DFT results

BaSrCu2O4 in Amm2, (110) surface, ending in BaSrCu2O4 over BaSrCu2O4 / DFT (r2SCAN) / displacement of surface copper atoms away from the middle of the slab: -0.18 angstrom / displacement of surface strontium atoms away from the middle of the slab: -0.24 angstrom / displacement of surface barium atoms away from the middle of the slab: 0.12 angstrom
Zr4SnS10 in C2/m / r2SCAN+D3(BJ) / formation energy from the elements: -1.59 eV per atom
Cl9Cs3Lu2 in R-3c / r2SCAN+rVV10 / mean on-site interatomic force constant (IFC) for Cs: 23 N/m / mean on-site interatomic force constant (IFC) for Lu: 191 N/m / mean on-site interatomic force constant (IFC) for Cl: 65 N/m
Cu2MgSiTeSe3 in Cm / hybrid DFT (HSE06) / calculated E_g^dir: 1.78 eV
GdBi3O4Cl4 in Pmm2 / r2SCAN+rVV10 / gadolinium electric field gradient (V_zz): 9.19 ×10²¹ V/m² / quadrupole asymmetry parameter for gadolinium: 0.37 / Gd quadrupolar coupling constant C_Q (absolute value): 282 MHz / highest ν_NQR(Gd): 144 MHz
GeTiY in I4/mmm / DFT (r2SCAN) / spontaneous magnetization: 0.34 T / spin polarization ratio at the Fermi level: 42 %
SiTe in R3m / r2SCAN+rVV10 / incompressibility: 42 GPa
Li2NpSe4Sr in P2/m / DFT (r2SCAN) / calculated E_g^dir: 1.23 eV / calculated E_g (with SOC): 0.99 eV